formula & space group & method & result \\
\hline
NiZnAl & P42/mmc & SevenNet-0 (machine-learned potential) & unit cell volume (6 atoms) 90.07 Å³ \\
PtSn4 & Ccce & MACE-MPA-0 (machine-learned potential) & unit cell volume (20 atoms) 490.3 Å³ \\
Hg$_{2}$NaSI & P4/mmm, no. 123 & PET-OMAD-S (machine-learned potential) & unit cell volume (5 atoms) 146.6 Å³ \\
Co$_{2}$Pt$_{4}$Ge$_{3}$ & Amm2, no. 38 & MACE-MPA-0 (machine-learned potential) & unit cell volume 260.1 Å³; number of formula units Z 2 \\
Cu$_{3}$BS$_{4}$ & I$\bar{4}$2m, no. 121 & r²SCAN+D3(BJ) & unit cell volume (Z = 2) 246.7 Å³; volume per atom 15.42 Å³ \\
VMn3O8 & C2/m & PET-OMat-S (machine-learned potential) & unit cell volume 238.2 Å³; number of atoms in the cell 24 \\
ZnSnSeTe & P3m1, no. 156 & PBEsol & unit cell volume (4 atoms) 128.7 Å³ \\
GaSr$_{6}$N$_{5}$ & P6$_{3}$/mcm, no. 193 & SevenNet-l3i5+D3(BJ) (machine-learned potential) & unit cell volume (24 atoms) 494.6 Å³ \\